Calculated properties

At the r2SCAN+U level, CaTiF5 (#15) (at 300 K) shows a 100 × F_cubic/F_harmonic at classical thermal displacements of 20, a percent 4-phonon contribution to τ⁻¹ of heat-carrying phonons of 32 and a percentage of lattice thermal conductivity from wave-like tunnelling of 32.
According to r2SCAN+rVV10, bismuth tellurium iodide (BiTeI) (#156) (at 300 K) has a 100 × F_cubic/F_harmonic at classical thermal displacements of 20, a percent 4-phonon contribution to τ⁻¹ of heat-carrying phonons of 11 and a percentage of lattice thermal conductivity from wave-like tunnelling of 1.
According to r2SCAN+rVV10, CdBeTe2 (#33) (at 600 K) has a 100 × F_cubic/F_harmonic at classical thermal displacements of 29, a percent 4-phonon contribution to τ⁻¹ of heat-carrying phonons of 18 and a percentage of lattice thermal conductivity from wave-like tunnelling of 5.
According to r²SCAN, tetralithium pyrophosphate (Li4P2O7) (#2) (at 300 K) has a 100 × F_cubic/F_harmonic at classical thermal displacements of 14, a percent 4-phonon contribution to τ⁻¹ of heat-carrying phonons of 16 and a percentage of lattice thermal conductivity from wave-like tunnelling of 9.
According to r²SCAN, C54 TiGe2 (Fddd) (at 300 K) has a 100 × F_cubic/F_harmonic at classical thermal displacements of 16, a percent 4-phonon contribution to τ⁻¹ of heat-carrying phonons of 6 and a percentage of lattice thermal conductivity from wave-like tunnelling of 2.
At the r²SCAN level, Sr11Ir4O24 (I41/a) (at 300 K) shows a 100 × F_cubic/F_harmonic at classical thermal displacements of 17, a percent 4-phonon contribution to τ⁻¹ of heat-carrying phonons of 10 and a percentage of lattice thermal conductivity from wave-like tunnelling of 46.
At the r²SCAN level, BaGe2O5 (Cmce) (at 600 K) shows a 100 × F_cubic/F_harmonic at classical thermal displacements of 20, a percent 4-phonon contribution to τ⁻¹ of heat-carrying phonons of 9 and a percentage of lattice thermal conductivity from wave-like tunnelling of 19.
At the r2SCAN+U level, MnIn(BO3)2 (#2) (at 300 K) shows a 100 × F_cubic/F_harmonic at classical thermal displacements of 13, a percent 4-phonon contribution to τ⁻¹ of heat-carrying phonons of 4 and a percentage of lattice thermal conductivity from wave-like tunnelling of 2.
According to r2SCAN+U, LaTi(PO4)2 (#5) (at 300 K) has a 100 × F_cubic/F_harmonic at classical thermal displacements of 13, a percent 4-phonon contribution to τ⁻¹ of heat-carrying phonons of 10 and a percentage of lattice thermal conductivity from wave-like tunnelling of 11.
According to r²SCAN, Ca6ZrO8 (#225) (at 600 K) has a 100 × F_cubic/F_harmonic at classical thermal displacements of 21, a percent 4-phonon contribution to τ⁻¹ of heat-carrying phonons of 8 and a percentage of lattice thermal conductivity from wave-like tunnelling of 15.
According to r2SCAN+rVV10, In2GeTe (#122) (at 600 K) has a 100 × F_cubic/F_harmonic at classical thermal displacements of 28, a percent 4-phonon contribution to τ⁻¹ of heat-carrying phonons of 33 and a percentage of lattice thermal conductivity from wave-like tunnelling of 6.
According to r2SCAN+U, InVO(PO4) (#2) (at 300 K) has a 100 × F_cubic/F_harmonic at classical thermal displacements of 14, a percent 4-phonon contribution to τ⁻¹ of heat-carrying phonons of 6 and a percentage of lattice thermal conductivity from wave-like tunnelling of 6.
At the r2SCAN+rVV10 level, Al2TeSe4 (#87) (at 600 K) shows a 100 × F_cubic/F_harmonic at classical thermal displacements of 23, a percent 4-phonon contribution to τ⁻¹ of heat-carrying phonons of 12 and a percentage of lattice thermal conductivity from wave-like tunnelling of 5.
At the r²SCAN level, Zn2InCr3S8 (#166) (at 600 K) shows a 100 × F_cubic/F_harmonic at classical thermal displacements of 24, a percent 4-phonon contribution to τ⁻¹ of heat-carrying phonons of 10 and a percentage of lattice thermal conductivity from wave-like tunnelling of 6.
According to r2SCAN+U, In2CrVO6 (R3) (at 300 K) has a 100 × F_cubic/F_harmonic at classical thermal displacements of 16, a percent 4-phonon contribution to τ⁻¹ of heat-carrying phonons of 4 and a percentage of lattice thermal conductivity from wave-like tunnelling of 3.
At the r2SCAN+U level, Fe2PdO5 (#15) (at 600 K) shows a 100 × F_cubic/F_harmonic at classical thermal displacements of 20, a percent 4-phonon contribution to τ⁻¹ of heat-carrying phonons of 12 and a percentage of lattice thermal conductivity from wave-like tunnelling of 14.
According to r2SCAN+rVV10, manganese selenophosphate (MnPSe3) (#12) (at 300 K) has a 100 × F_cubic/F_harmonic at classical thermal displacements of 17, a percent 4-phonon contribution to τ⁻¹ of heat-carrying phonons of 8 and a percentage of lattice thermal conductivity from wave-like tunnelling of 3.
According to r2SCAN+U, CaFeF5 (#14) (at 300 K) has a 100 × F_cubic/F_harmonic at classical thermal displacements of 20, a percent 4-phonon contribution to τ⁻¹ of heat-carrying phonons of 26 and a percentage of lattice thermal conductivity from wave-like tunnelling of 45.
At the r²SCAN level, K2Nd2IrO7 (#167) (at 300 K) shows a 100 × F_cubic/F_harmonic at classical thermal displacements of 16, a percent 4-phonon contribution to τ⁻¹ of heat-carrying phonons of 12 and a percentage of lattice thermal conductivity from wave-like tunnelling of 11.
According to r²SCAN, CuAlGeS4 (#82) (at 600 K) has a 100 × F_cubic/F_harmonic at classical thermal displacements of 25, a percent 4-phonon contribution to τ⁻¹ of heat-carrying phonons of 19 and a percentage of lattice thermal conductivity from wave-like tunnelling of 3.
At the r2SCAN+U level, Ni(VO)2(PO4)2 (#14) (at 600 K) shows a 100 × F_cubic/F_harmonic at classical thermal displacements of 19, a percent 4-phonon contribution to τ⁻¹ of heat-carrying phonons of 21 and a percentage of lattice thermal conductivity from wave-like tunnelling of 29.
According to r²SCAN, Ca5Al2Si2N8 (#60) (at 300 K) has a 100 × F_cubic/F_harmonic at classical thermal displacements of 14, a percent 4-phonon contribution to τ⁻¹ of heat-carrying phonons of 11 and a percentage of lattice thermal conductivity from wave-like tunnelling of 17.
According to r2SCAN+rVV10, AsSeI (#14) (at 300 K) has a 100 × F_cubic/F_harmonic at classical thermal displacements of 18, a percent 4-phonon contribution to τ⁻¹ of heat-carrying phonons of 10 and a percentage of lattice thermal conductivity from wave-like tunnelling of 6.
At the r²SCAN level, Li2SnTeO6 (#34) (at 300 K) shows a 100 × F_cubic/F_harmonic at classical thermal displacements of 15, a percent 4-phonon contribution to τ⁻¹ of heat-carrying phonons of 21 and a percentage of lattice thermal conductivity from wave-like tunnelling of 17.